- rhombohedral KInSbH (#160): PBEsol unit cell volume (hexagonal axes, 12 atoms) 336.7 Å³
- orthorhombic Ti2MoSi6 (#21): MACE-MPA-0 (machine-learned potential) unit cell volume 249.2 Å³, number of formula units Z 2
- triclinic In2Ga4NP4As (#1): PBEsol unit cell volume (12 atoms) 243.9 Å³
- tetragonal SrLaRu2Pb2 (#99): HSE06 unit cell volume (Z = 1) 158.7 Å³
- NiAs-type IrSn: PBEsol unit cell volume 76.77 Å³, number of formula units Z 2
- trigonal Mg2Hg4S3Se3 (#156): BLYP unit cell volume 349.6 Å³, number of atoms in the cell 12
- Fe2Co (Fmmm): PET-OMat-S (machine-learned potential) unit cell volume (Z = 4) 137.6 Å³
- rhombohedral Cu3Al (#166): mBEEF unit cell volume (hexagonal axes, Z = 3) 147.5 Å³
- rhombohedral potassium metaantimonate (#148): r2SCAN unit cell volume (hexagonal axes) 461.7 Å³, number of formula units Z 6
- trigonal InGa2Al3As6 (#156): PBEsol unit cell volume (12 atoms) 285.5 Å³, volume per atom 23.79 Å³
- cubic nickel antimonide (#225): PW91 unit cell volume (Z = 4) 145.4 Å³, volume per atom 18.17 Å³
- tetragonal BeZn4S5 (#119): PBEsol unit cell volume (Z = 2) 362.9 Å³
- tetragonal Sc2PdCu2 (#139): HSE06 unit cell volume (Z = 2) 163.9 Å³
- orthorhombic potassium ferrate(V) (#19): r2SCAN+U unit cell volume 539.2 Å³, number of atoms in the cell 32, volume per atom 16.85 Å³
- tetragonal TiV3Ru8Ni4 (#139): HSE06 unit cell volume 400.6 Å³, number of atoms in the cell 32, volume per atom 12.52 Å³
- orthorhombic ZrIrRhNi (#47): r2SCAN+rVV10 unit cell volume (Z = 1) 58.10 Å³